First-principles data

We ran GFN1-xTB (tight binding) on NbPt2S4Se2 (space group C2/m) (at 3 GPa) and found that its density of states within about 0.2 eV of the Fermi level is 0.739 states/eV per atom.
When HfCuSiAs (space group P4/nmm) (+2.25% shear, axes [001] and [100]) is calculated with GGA-PBEsol, the density of states within about 0.2 eV of the Fermi level is 0.177 states/eV per atom, the energy relative to the unstrained cell is 2.028 meV/atom and the shear stress is 1.889 GPa.
We ran DFT-LDA on quaternary Heusler MnCoNiSn (space group F4̄3m) (ε_biax = +0.5% in the (001) plane) and found that its density of states within about 0.2 eV of the Fermi level is 0.936 states/eV per atom, its mean Fermi velocity is 3.073 10⁵ m/s, its spin polarisation near the Fermi level is -42.84 % and its largest spin moment on one atom is 3.303 μB.
We ran r2SCAN+rVV10 on Ag₂GaTlO₄ (space group P3̄m1) and found that its density of states within about 0.2 eV of the Fermi level is 0.184 states/eV per atom.